{"formula": "LaMg2InSi", "sg": "I4mm, No. 107", "xc": "r2SCAN", "incompressibility [GPa]": 59}